Computed values

NbV2Mo [F-43m] by PBEsol → lowest optical phonon at the zone centre (negative if imaginary) 208.8 cm⁻¹, electron-phonon coupling constant λ 0.795, electrons' mean free path at 300 K 3.520 nm
MoMn4Al [F-43m] by r2SCAN → formation energy 0.04 eV per atom
Mn7Al2Bi6 [C2/m] by r2SCAN → bulk modulus 51 GPa
CaZrO [R3m] by r2SCAN → volume 17.2 Å³ per atom